Simulation summary

1. tetragonal Sn2Ag2Sr (P4/nmm): r2SCAN meta-GGA ε2 at 3 eV excluding the intraband (Drude) term 11, ε2 at 5 eV excluding the intraband (Drude) term 5.0
2. hexagonal Cu3Sb (P6_3/mmc): r2SCAN meta-GGA ε2 at 0.5 eV excluding the intraband (Drude) term 53, ε2 at 0.75 eV excluding the intraband (Drude) term 60, ε2 at 1 eV excluding the intraband (Drude) term 51, ε2 at 1.25 eV excluding the intraband (Drude) term 42, ε2 at 1.5 eV excluding the intraband (Drude) term 43, ε2 at 2 eV excluding the intraband (Drude) term 23
3. orthorhombic Y2LaGe4 (Immm): r2SCAN meta-GGA ε2 at 0.5 eV excluding the intraband (Drude) term 44, ε2 at 0.75 eV excluding the intraband (Drude) term 41, ε2 at 1 eV excluding the intraband (Drude) term 34, ε2 at 1.25 eV excluding the intraband (Drude) term 30, ε2 at 1.5 eV excluding the intraband (Drude) term 21, ε2 at 2 eV excluding the intraband (Drude) term 14
4. tetragonal Fe2Ti3Zr (P4/mmm): r2SCAN meta-GGA ε2 at 0.5 eV excluding the intraband (Drude) term 70, ε2 at 0.75 eV excluding the intraband (Drude) term 53, ε2 at 1 eV excluding the intraband (Drude) term 37, ε2 at 1.25 eV excluding the intraband (Drude) term 30, ε2 at 1.5 eV excluding the intraband (Drude) term 30, ε2 at 2 eV excluding the intraband (Drude) term 24